Simulation summary

| Formula | Space group | Case | Theory | Remark | Result |
|---|---|---|---|---|---|
| NdPt2(110)/CdF2(110) interface | - | - | r²SCAN+rVV10 | this method failed a lab check: work of separation | ideal work of separation (W_sep) 2.65 J/m^2 |
| CoInGa2 | Cmcm | - | r2SCAN | - | average volume of cobalt atoms by Bader partitioning 13.9 Å^3; average volume of indium atoms by Bader partitioning 18.6 Å^3; average volume of gallium atoms by Bader partitioning 15.7 Å^3 |
| CaTe(100)/Ba2ZnSb2(010) stack | - | - | r²SCAN+rVV10 with HSE06 band edges | - | valence-band offset (film minus the substrate) -1.19 eV; conduction-band offset (film minus the substrate) 0.216 eV |
| Y6CSe2 | P2_1/c | - | r²SCAN+rVV10 | - | distance to the convex hull 115 meV per atom; atomization energy per atom 5.36 eV atom⁻¹; density 5.23 g/cm^3 |
| Sc2TeS2 | Immm | S vacancy | r²SCAN+rVV10 with HSE06 band edges | further charges may be stable | ZPL (h⁺ capture at q = +1) 0.86 eV; Franck–Condon shift for hole capture at charge +1 0.51 eV; avg. phonon energy (h⁺ capture at q = +1) 27 meV; lower-bound Huang-Rhys factor for capture of a hole by the defect with charge +1 19.0; classical hole capture barrier (q = +1) 0.06 eV |
| RbKCdO2 | I4mm | - | PBEsol | - | atomic volume 22.5 Å³ per atom |
| La2Au3Zn4Al | P-4m2 | - | r2SCAN | - | electron occupation of the 5d subshell per lanthanum atom 2.4; mean energy of the filled lanthanum 5d states measured from the Fermi level -2.38 eV; electron occupation of the 4f subshell per lanthanum atom 0.2; mean energy of the filled lanthanum 4f states measured from the Fermi level -1.81 eV; electron occupation of the 5d subshell per gold atom 9.7; mean energy of the filled gold 5d states measured from the Fermi level -5.01 eV |
| Sr2Cu3Ga4Ge | P-4m2 | - | HSE06 | - | formation enthalpy -0.33 eV atom⁻¹ |
| Mo2Ag2NiAl3 | P4mm | - | EAM (force field) | without LO-TO splitting | highest-frequency Γ mode without LO–TO splitting 274 cm⁻¹ |
| NaLiTlCl3 | P2_1/m | - | r²SCAN+rVV10 shifted to the HSE06 gap | - | long-wavelength refractive index 1.78; clamped-ion dielectric permittivity ε(∞) 3.15; index of refraction at 589 nm 1.81; long-wavelength birefringence 0.045; birefringence (λ = 589 nm) 0.052; νd 29 |
| Na4Ni(P2O7)F2 | Imma | - | HSE06 | - | computed minimum direct band gap 6.08 eV |
| YAg(111)/CoSi2(111) interface | - | - | r²SCAN+rVV10 | - | ideal work of separation (W_sep) 2.77 J/m^2; minimum interfacial distance 2.51 Å; contact potential difference Φ(film) − Φ(substrate) -1.70 eV |
| La2Au3Ga6 | P-62m | - | r2SCAN | - | real part ε1 of the complex permittivity for 633 nm light 1.1; Im(ε) at 633 nm 22 |
| SrPd2AlSn | P4/nmm | - | r2SCAN | - | magnitude of CQ(Al) 2.87 MHz; max. NQR freq. (Al) 0.862 MHz; electric field gradient Vzz at Sn 1.87 ×10²¹ V/m²; Sn-site field-gradient asymmetry parameter 0.00 |
| Cu2Sb/Si(110) metal-semiconductor junction | - | - | r2SCAN | - | areal energy density of the interface 0.72 J/m^2 |
| NiTaO4 (100) surface | I4_1md | - | r2SCAN | - | surface ionisation energy 7.44 eV |
| Cs2RbYBr6 | P21/c | - | HSE06 | - | computed Eg 5.78 eV |
| C10H8MnN14 | P-1 | - | HSE06 | - | computed minimum direct band gap 2.85 eV |
| Sc3NiGa3Si2 | P-62m | - | PET-OMat-S (machine-learned potential) | - | lowest Γ-point phonon frequency excluding acoustic modes (imaginary reported as negative) 127.5 cm⁻¹ |
| CaRh4Ge2 | P4_2/mnm | - | r²SCAN, harmonic | - | maximum phonon wavenumber at the r2SCAN level 268 cm⁻¹; r2SCAN frequency of the softest cell-doubling mode (imaginary shown as negative) 47 cm⁻¹; upper-to-lower edge frequency ratio of the lowest phonon band gap (r2SCAN, 1 if no gap) 1; square root of the one-axis MSD of germanium atoms at 0 K calculated with the r²SCAN functional 0.0382 Å; Ge phonon band center from r2SCAN 187 cm⁻¹; mean force constant of Ge (r2SCAN) 166 N/m |
| Y2CoRu3P4 | C222 | (001) in-plane biaxial strain of +2%, no out-of-plane cell relaxation | PET-OMat-S (machine-learned potential) | - | lowest Γ-point phonon frequency excluding acoustic modes (imaginary reported as negative) 86.20 cm⁻¹ |
| SrAl5 | P6/mmm | - | r2SCAN | - | Im ε_inter at ħω = 0.5 eV 77; Im ε_inter at ħω = 0.75 eV 81; Im ε_inter at ħω = 1 eV 50; Im ε_inter at ħω = 1.25 eV 27; Im ε_inter at ħω = 1.5 eV 26; Im ε_inter at ħω = 2 eV 27 |
| CuFeS2 | I-42d | - | r2SCAN | - | me* 1.60 m0 |
| Li2CoCl4 | P2/m | - | HSE06 | - | computed minimum direct band gap 4.41 eV |
| Li2TlI3 | P-4m2 | at 3 GPa | PBEsol | - | lowest Γ-point phonon frequency excluding acoustic modes (imaginary reported as negative) 15.86 cm⁻¹; mean electronic dielectric constant ε∞ 4.926; static refractive index n(0) averaged over directions 2.220; optical birefringence (extraordinary minus ordinary) -0.107 |
| NbP (niobium phosphide) | I4_1md | neutral vacancy on the phosphorus sublattice, phosphorus-rich environment | r2SCAN | - | formation energy E_f 4.38 eV |
| BaCeNiS3 | Cmcm | - | r2SCAN | - | me* along a 9.2 m0; electron effective mass me* along the c direction 18 m0 |
| Ta3WMo2 | P4/mmm | - | r2SCAN | - | Im ε_inter at ħω = 0.5 eV 40; Im ε_inter at ħω = 0.75 eV 31; Im ε_inter at ħω = 1 eV 26; Im ε_inter at ħω = 1.25 eV 26; Im ε_inter at ħω = 1.5 eV 24; Im ε_inter at ħω = 2 eV 15 |
| HfTiAl6 | P4/mmm | - | r2SCAN | - | real part ε1 of the complex permittivity for 633 nm light 1.4; Im(ε) at 633 nm 13 |
| wurtzite GaN | P63mc | Li on Ga's site next to a vacancy of N | HSE06 | - | E_bind (Fermi level at the valence band maximum, > 0 is attractive) 1.88 eV; E_bind (Fermi level in the middle of the gap, > 0 is attractive) 1.97 eV; E_bind (Fermi level at the conduction band minimum, > 0 is attractive) 1.86 eV; E_bind (neutral pair from neutral constituents, > 0 is attractive) 4.49 eV |
| Y2Rh3Ir2B4 | Fmmm | 193Ir Mössbauer spectrum | r2SCAN | - | δ(Ir) relative to metallic Ir 0.94 mm/s |
| La2FeGa2Ge4 | I4/mmm | - | r²SCAN+SOC | - | anisotropy energy E_ani 0.20 meV per magnetic atom |